Calculated properties

We ran r2SCAN meta-GGA on LuB₃O₆ [#9] and found that its lowest optical vibration at Γ is 65 cm⁻¹.